First-principles data

PBEsol run on VMoN2 (space group P-3m1) finished: unit-cell volume (Z = 1) = 36.42 Å³, volume per atom = 9.105 Å³
PET-OMat-S (machine-learned potential) run on NdCo2Cd (space group Pmma) finished: unit-cell volume (Z = 2) = 151.2 Å³
RPBE run on ScF3 (space group Pm-3m) finished: unit-cell volume (Z = 1) = 69.24 Å³
PBEsol run on Ir3GaB (space group R-3m) finished: unit-cell volume (hexagonal axes) = 403.4 Å³, number of formula units Z = 6
PET-OMat-S (machine-learned potential) run on CdGaAsSe (space group R3m) finished: unit-cell volume (hexagonal axes, Z = 3) = 319.6 Å³
r2SCAN run on CsNb2O5(OH) (space group Cc) finished: unit-cell volume (40 atoms) = 600.8 Å³
r2SCAN run on Zr2TaRh (space group P4/mmm) finished: unit-cell volume (4 atoms) = 75.78 Å³
PET-OMat-S (machine-learned potential) run on Al4SeS3 (space group Pm) finished: unit-cell volume = 196.2 Å³, number of atoms in the cell = 8
r2SCAN run on SrY2ZrN4 (space group Cmmm) finished: unit-cell volume (16 atoms) = 233.9 Å³
HSE06 run on MgAgSn (space group P63/mmc) (remark: doubtful: it relaxed to a cell whose proportions differ from the given one's by over 8%) finished: unit-cell volume = 130.5 Å³, number of formula units Z = 2, volume per atom = 21.76 Å³
HSE12 run on RbNa2Au3Sb2 (space group R-3m) finished: unit-cell volume (hexagonal axes) = 663.6 Å³, number of formula units Z = 3, volume per atom = 27.65 Å³
rigid-ion Morse (force field) run on Ba2TiSnO6 (space group Fm-3m) finished: unit-cell volume = 536.0 Å³, number of formula units Z = 4
r²SCAN+U run on Eu2Cr2O7 (space group C2/m) finished: unit-cell volume (22 atoms) = 333.5 Å³
MACE-MPA-0 (machine-learned potential) run on GdCuAs2 (space group P4/nmm) finished: unit-cell volume = 154.9 Å³, number of atoms in the cell = 8
PET-OMat-S (machine-learned potential) run on Cs2NiO2 (space group I4/mmm) finished: unit-cell volume = 272.4 Å³, number of atoms in the cell = 10
r2SCAN run on KCu6P2 (space group P4/mmm) finished: unit-cell volume (9 atoms) = 146.7 Å³, volume per atom = 16.30 Å³